First-principles data

According to r2SCAN meta-GGA, Cu6Pb in R-3m has a unit cell volume (hexagonal axes) of 292.0 Å³, a number of atoms in the cell of 21 and a volume per atom of 13.91 Å³.